Calculated properties

Q: What does GGA-PBEsol give for Cu2CdGeSe4 (copper cadmium germanium selenide) (No. 1)?
A: The energy relative to the I-42m order is 12.09 meV/atom.